Simulation summary

Crystal & Symmetry & Functional & Remark & Result \\
\hline
CrReV$_{2}$ & Fm$\bar{3}$m, cubic & r²SCAN & - & cell volume V (Z = 4) 213.3 Å³; volume per atom 13.33 Å³ \\
AlAs$_{3}$Ga$_{2}$ & P31m, trigonal & PBEsol & - & volume of the conventional unit cell (Z = 2) 272.5 Å³ \\
AuCuPdSn$_{2}$ & P3m1, trigonal & PBEsol & - & unit cell volume (Z = 2) 186.7 Å³; volume per atom 18.67 Å³ \\
ZrWO2 & P-6 & MACE-MPA-0 (machine-learned potential) & doubtful: it relaxed to a cell whose proportions differ from the given one's by over 8% & unit cell volume (Z = 3) 157.7 Å³; volume per atom 13.14 Å³ \\
C$_{5}$Hf$_{2}$Nb$_{2}$W & R3m, rhombohedral & MACE-MPA-0 (machine-learned potential) & - & cell volume V (hexagonal axes) 348.2 Å³; number of formula units Z 3 \\
Cu$_{2}$SiTe$_{3}$ & Cc, monoclinic & r²SCAN & - & volume of the unit cell 623.5 Å³; number of formula units Z 4; volume per atom 25.98 Å³ \\
Ba$_{4}$F$_{2}$Fe$_{3}$GaLa$_{2}$O$_{12}$ & P4mm, tetragonal & r2SCAN+U & - & unit-cell volume (Z = 1) 345.4 Å³ \\
Ba5Re3O15Br & P63cm & r²SCAN & - & volume of the unit cell (Z = 2) 822.2 Å³ \\
CuLiTe & F$\bar{4}$3m, cubic & r²SCAN & - & unit cell volume 226.2 Å³; number of atoms in the cell 12; volume per atom 18.85 Å³ \\
AsHf$_{2}$Ni & P2$_{1}$/m, monoclinic & r2SCAN+rVV10 & - & cell volume V (8 atoms) 135.0 Å³; volume per atom 16.88 Å³ \\
HfMn$_{8}$Zr$_{3}$ & P3m1, trigonal & PBEsol & - & unit-cell volume 164.7 Å³; number of formula units Z 1 \\
delafossite CuN$_{2}$Ta & - & r²SCAN & - & unit-cell volume (hexagonal axes, 12 atoms) 148.4 Å³; volume per atom 12.37 Å³ \\
BaO$_{8}$PbSc$_{4}$ & Pm, monoclinic & PBEsol & - & conventional cell volume 251.1 Å³; number of formula units Z 1 \\
NiGa3 & Cmcm & r²SCAN & - & cell volume (16 atoms) 235.8 Å³ \\
MnO$_{2}$Rb & Pnma, orthorhombic & PBE & - & unit cell volume (16 atoms) 284.2 Å³; volume per atom 17.76 Å³ \\
AlHf$_{2}$Mn$_{3}$ & P6$_{3}$/mmc, hexagonal & r²SCAN & - & unit cell volume 195.0 Å³; number of atoms in the cell 12 \\